Simulation summary

- C<sub>7</sub>H<sub>6</sub>O<sub>4</sub> [P-1, triclinic]: HSE06 calculated E<sub>g</sub> 3.4 eV
- InAl<sub>3</sub>SbAs<sub>3</sub> [P3m1, trigonal], (10-10) plane strained biaxially by +3%, remaining dimensions unchanged: optB88-vdW calculated E<sub>g</sub> 0.0 eV